r2SCAN linear response, Monte Carlo run on VPS3 (space group R-3, No. 148) finished: Néel temperature from linear-response theory = 366 K
r2SCAN run on Mg5ScAl7Si5N18 (space group P1) finished: volume = 10.7 Å^3/atom
GW (G₀W₀@HSE06) run on CsRb2KS4 (space group P3m1, No. 156) finished: theoretical energy band gap = 4.18 eV
r2SCAN+rVV10 run on La2CH2 (space group Pnma, No. 62) finished: volume = 17.1 Å^3/atom
HSE06 run on BaAgBr3 (space group Cmcm, No. 63) finished: theoretical minimum direct energy gap = 3.86 eV
PET-MAD-S 1.6 (machine-learned potential) run on VWCO (space group R3m, No. 160) finished: volume = 10.2 Å^3/atom
PET-MAD-S 1.6+D3(BJ) (machine-learned potential) run on Sc2SeTe2, freestanding sheet, double layer, interlayer rotation 180°, Te at the Se top site finished: interlayer binding energy of the bilayer = 0.218 J m-2
r2SCAN run on CuPt-ordered InGaSb2 (space group R3m), (11-20) surface, 9.1 Å film finished: surface IP = 4.80 eV